Simulation summary

r²SCAN+rVV10 run on orthorhombic YPS in #62 finished: net moment per formula unit = 0.00 μB
DFT-PBE run on Cs2RbMnF6 in P4/mnc finished: magnetic moment = 4.0 μB per formula unit
DFT (r2SCAN) run on MnFe4C3 in Cmcm finished: magnetic moment per formula unit = 0.00 μB
DFT (r2SCAN) run on orthorhombic barium zirconium selenide (BaZrSe3) in #62 finished: net moment per formula unit = 0.00 μB
r²SCAN+rVV10 run on AgAlCl4 in I-4 finished: magnetic moment = 0.00 μB per formula unit
DFT (r2SCAN) run on cubic ScCo5 in #216 finished: net magnetic moment = 7.88 μB/formula unit
r²SCAN+rVV10 run on orthorhombic Sc3TcPt2Sb3 in #44 finished: total spin moment per formula unit = 1.69 μB
r²SCAN+rVV10 run on triclinic LiAlGe6 in #2 finished: net magnetic moment = 0.00 μB/formula unit
DFT (r2SCAN) run on cubic Zr3Pt3Sb4 in #220 finished: net moment per formula unit = 0.00 μB
WC run on tetragonal HfZr2VN4 in #99 (remark: another spin order may be lower) finished: M_tot = 1.58 μB per formula unit
DFT (r2SCAN) run on monoclinic Ca5Sn2As6 in #12 finished: M_tot = 0.00 μB per formula unit
LAK run on MnReIr8 in P4/m (remark: another spin order may be lower) finished: net moment per formula unit = 3.57 μB